crystal  space group  functional  result
CrTiSi2C4  P3m1  HSE  unit cell volume (Z = 1) 89.47 Å³; volume per atom 11.18 Å³
Li2MgNbO2F3  Imm2  r²SCAN  volume of the conventional unit cell 354.2 Å³; number of atoms in the cell 36; volume per atom 9.840 Å³